Calculated properties

When AsRh (P4/nmm, no. 129) is calculated with r2SCAN, the formation energy per atom is -0.41 eV atom⁻¹.

We ran r²SCAN with spin–orbit coupling on F8PbSr2 (Cm, no. 8) and found that its spin-splitting energy ΔE (VB) is 1 meV and its conduction-band spin splitting Δ_c is 0.00 meV.

We ran r²SCAN with HSE06 band edges on F on S's site in Cu2GaBS4 (I-4) (in the growth that favours it most) (remark: further charges may be stable) and found that its formation energy (E_F = E_g/2) is 2.00 eV.

We ran r2SCAN on AsBiTi2 (P63/mmc, no. 194) and found that its interband ε_2 at 3 eV is 17 and its interband ε_2 at 5 eV is 9.6.

When Ce2Cs3NpTe6 (C2/m, no. 12) is calculated with HSE06, the theoretical lowest direct bandgap is 2.18 eV.

We ran r2SCAN on CaU2Si2O10(OH)2·5H2O (P21, no. 4) and found that its theoretical VBM–CBM gap is 2.37 eV.

We ran r2SCAN on FeAuNi (I4mm) and found that its lowest zone-center optical phonon frequency (negative if imaginary) is 104.3 1/cm.

We ran r2SCAN on the GeV7 (100) surface (Pm-3, no. 200) (V2Ge-terminated, with V beneath) and found that its work function is 4.22 eV.

We ran r2SCAN on GaNi2RhSc4 (R-3m, no. 166) and found that its unscreened free-carrier plasma energy ħω_p is 2.89 eV, its lowest-energy plasmon is 13.54 eV, its percentage of solar radiation absorbed by an opaque slab is 43 %, its daylight transmittance of a 10 nm film is 40 %, its spectral extent of optical hyperbolicity is 0.00 eV and its ⟨ε_2^inter⟩ (800–2500 nm) is 37.

When C2PbZr3 MAX phase (no spin) is calculated with r2SCAN, the volume is 16.8 Å3/atom.

When ordered In0.125Al0.875As0.875P0.125 (Cm, no. 8) is calculated with PBEsol, the hole effective mass (harmonic mean over directions) is 0.250 m_0.

We ran r2SCAN on AuGaRh2 (P4/mmm, no. 123) and found that its number of 4p electrons per gallium atom in filled states is 2.0 and its gallium 4p band centre (filled states only, Fermi level at zero) is -4.18 eV.